RbPt$_2$Se$_3$ [No. 166], electrons as charge carriers by r2SCAN + SOC (remark: The undoped crystal's own electrons and holes change the coefficient by 10 μV/K or more up to 10¹⁸ per cm³ at 900 K, and the second set's often at heavier doping and lower temperature too. Those values hang on the gap, and on giving electrons and holes the same relaxation time. r2SCAN usually makes a gap too narrow. HSE06 gives these bands a gap of 1.53 eV) -> 600 K Seebeck coefficient when doped to 1e+18 carriers per cubic centimeter -578 μV K⁻¹, 600 K Seebeck coefficient when doped to 1e+19 carriers per cubic centimeter -381 μV K⁻¹, 600 K Seebeck coefficient when doped to 1e+20 carriers per cubic centimeter -194 μV K⁻¹, 600 K Seebeck coefficient when doped to 1e+21 carriers per cubic centimeter -58 μV K⁻¹
KCa(CO$_3$)F [No. 187], valence-band holes by HSE06 + SOC -> 600 K Seebeck coefficient when doped to 1e+18 carriers per cubic centimeter 703 μV K⁻¹, 600 K Seebeck coefficient when doped to 1e+19 carriers per cubic centimeter 505 μV K⁻¹, 600 K Seebeck coefficient when doped to 1e+20 carriers per cubic centimeter 306 μV K⁻¹, 600 K Seebeck coefficient when doped to 1e+21 carriers per cubic centimeter 113 μV K⁻¹
spinel ZnSc$_2$S$_4$, valence-band holes by r2SCAN + SOC (remark: The undoped crystal's own electrons and holes change the coefficient by 10 μV/K or more up to 10¹⁸ per cm³ at 900 K, and the second set's often at heavier doping and lower temperature too. Those values hang on the gap, and on giving electrons and holes the same relaxation time. r2SCAN usually makes a gap too narrow. HSE06 gives these bands a gap of 1.53 eV) -> 600 K Seebeck coefficient when doped to 1e+18 carriers per cubic centimeter 648 μV K⁻¹, 600 K Seebeck coefficient when doped to 1e+19 carriers per cubic centimeter 451 μV K⁻¹, 600 K Seebeck coefficient when doped to 1e+20 carriers per cubic centimeter 260 μV K⁻¹, 600 K Seebeck coefficient when doped to 1e+21 carriers per cubic centimeter 104 μV K⁻¹
IrSbAs [No. 14], electrons as charge carriers by r2SCAN + SOC (remark: The undoped crystal's own electrons and holes change the coefficient by 10 μV/K or more up to 10¹⁹ per cm³ at 900 K, and the second set's often at heavier doping and lower temperature too. Those values hang on the gap, and on giving electrons and holes the same relaxation time. r2SCAN usually makes a gap too narrow. HSE06 gives these bands a gap of 1.22 eV) -> 600 K Seebeck coefficient when doped to 1e+18 carriers per cubic centimeter -667 μV K⁻¹, 600 K Seebeck coefficient when doped to 1e+19 carriers per cubic centimeter -473 μV K⁻¹, 600 K Seebeck coefficient when doped to 1e+20 carriers per cubic centimeter -299 μV K⁻¹, 600 K Seebeck coefficient when doped to 1e+21 carriers per cubic centimeter -157 μV K⁻¹